First-principles data

- Hg2CdTe3 (space group Cc): r2SCAN λ (r2SCAN, 0.05 holes/atom) 0.152, logarithmic average phonon frequency ω_log at 0.05 holes per atom in r2SCAN 5.1 meV, superconducting critical temperature Tc at a hole doping of 0.05 per atom (anisotropic theory, r2SCAN) 0.0 K, superconducting critical temperature Tc at a hole concentration of 0.05 per atom in r2SCAN 0.0 K